tetragonal Be3SiAs2Te2 in #115; DFT-r2SCAN; heat of formation -0.36 eV atom⁻¹
C15 TaCo2 in Fd-3m; vdW-DF-cx (remark: doubtful: it includes the strain energy of another functional's geometry); heat of formation -0.26 eV atom⁻¹